Computed values

Task: estimate the r²SCAN result for F9Ir2Pd (space group P321).
Answer: site moments (Pd) 1.33 μB and site moments (Ir) 0.31 μB

Q: What does r²SCAN give for Ti4Fe (space group I4/m)?
A: The site moments (Ti) is 0.29 μB and the site moments (Fe) is -1.13 μB.

Q: What does r²SCAN give for As2EuK3O8 (space group P21/m)?
A: The site moments (Eu) is 5.96 μB.

Q: What does r²SCAN give for Nb6CoAl (space group Pm-3)?
A: The site moments (Co) is 1.38 μB.

Task: estimate the r2SCAN+rVV10 result for La5PdBi2 (space group Pnma).
Answer: site moments (Pd) 0.05 μB

Q: What does r²SCAN give for AuLa5Pd2 (space group I4/mcm)?
A: The site moments (Pd) is 0.03 μB.

Q: What does r2SCAN+U+rVV10 give for Br6CsMnY (space group P312)?
A: The site moments (Mn) is 4.57 μB.

Q: What does r²SCAN give for BrClEu2O2Zn (space group I4mm)?
A: The site moments (O) is -0.04 μB.

Task: estimate the r²SCAN result for CoCr2Te4 (space group C2/m).
Answer: site moments (Co) 1.54 μB and site moments (Cr) 3.21 μB

Task: estimate the r2SCAN+U+rVV10 result for Cl8FrV2 (space group C2/m).
Answer: site moments (V) 1.32 μB

Task: estimate the r2SCAN+U+rVV10 result for Ag2AuBr6Mn (space group R3).
Answer: site moments (Mn) 4.49 μB and site moments (Au) -0.08 μB

Q: What does r2SCAN+rVV10 give for HIPaSe (space group R3m)?
A: The site moments (Pa) is 0.75 μB and the site moments (Se) is -0.03 μB.

Task: estimate the r2SCAN+rVV10 result for Br6CsPu2 (space group C2/m).
Answer: site moments (Pu) 5.18 μB

Task: estimate the r2SCAN+rVV10 result for CeInKSe3 (space group P21/m).
Answer: site moments (Ce) 0.77 μB

Task: estimate the r²SCAN result for AmCuOTe (space group P4/nmm).
Answer: site moments (Cu) -0.04 μB, site moments (Am) 5.54 μB, site moments (O) -0.08 μB and site moments (Te) -0.05 μB

Task: estimate the r²SCAN result for Hf2MnPd9 (space group P4/mmm).
Answer: site moments (Mn) 4.25 μB